TiTa2Mo in No. 71; r2SCAN meta-GGA; unit cell volume: 137.0 Å³; number of formula units Z: 2
GeZrO4 in No. 11; rigid-ion Morse (force field) (remark: doubtful: it relaxed to a cell whose proportions differ from the given one's by over 8%); unit-cell volume (12 atoms): 143.6 Å³; volume per atom: 11.96 Å³
Ag5SnPbO6 in No. 149; MACE-MPA-0 (machine-learned potential); cell volume V (13 atoms): 197.7 Å³; volume per atom: 15.21 Å³
TiMnCoSn in F-43m; HSE06 hybrid DFT; cell volume (Z = 4): 216.0 Å³